{"compound": "AgO2Y", "space_group": "R-3m", "method": "HSE", "unit cell volume (hexagonal axes) [Å³]": 198.1, "number of atoms in the cell": 12, "volume per atom [Å³]": 16.51}
{"compound": "delafossite CuAlO2", "space_group": "R-3m", "method": "r2SCAN+D3", "conventional cell volume (hexagonal axes, 12 atoms) [Å³]": 117.4, "volume per atom [Å³]": 9.780}
{"compound": "tetragonal scheelite bismuth vanadate", "method": "MACE-MPA-0 (machine-learned potential)", "conventional cell volume (Z = 4) [Å³]": 315.3, "volume per atom [Å³]": 13.14}
{"compound": "GeO4Sr3", "space_group": "Amm2", "method": "HSE", "unit cell volume [Å³]": 261.5, "number of atoms in the cell": 16}
{"compound": "Ba3LaBC25F5", "space_group": "P3", "method": "r²SCAN", "unit cell volume (35 atoms) [Å³]": 410.2}
{"compound": "half-Heusler BiCoZr", "method": "DFT-LDA", "volume of the unit cell (12 atoms) [Å³]": 227.3}
{"compound": "LiLa2FeO6", "space_group": "R-3", "method": "r2SCAN+rVV10", "conventional cell volume (hexagonal axes) [Å³]": 331.8, "number of atoms in the cell": 30}
{"compound": "BaInZn", "space_group": "C2/m", "method": "r²SCAN", "cell volume V [Å³]": 354.7, "number of formula units Z": 4}
{"compound": "GaKSe2", "space_group": "I-42d", "method": "HSE", "unit cell volume (16 atoms) [Å³]": 469.9}
{"compound": "SbSe", "space_group": "P-3m1", "method": "r2SCAN+D4", "unit-cell volume (Z = 6) [Å³]": 339.1}
{"compound": "Ta3VS10", "space_group": "Pm", "method": "DFT-LDA", "volume of the conventional unit cell [Å³]": 315.7, "number of formula units Z": 1}
{"compound": "Al8Cu4Eu", "space_group": "I4/mmm", "method": "PBE+U", "cell volume [Å³]": 409.8, "number of atoms in the cell": 26}